First-principles data

Q: What does r²SCAN+U give for NiFe4W3O16 in #5?
A: The cell volume is 516.5 Å³ and the number of formula units Z is 2.

Q: What does PBE give for Cd5SeTe4 in #8?
A: The cell volume is 698.0 Å³ and the number of formula units Z is 2.

Q: What does PBE give for Mo2NiAg in Pmm2?
A: The cell volume (4 atoms) is 59.61 Å³.

Task: estimate the PBEsol result for GeHf5N8 in #6.
Answer: cell volume 210.2 Å³ and number of atoms in the cell 14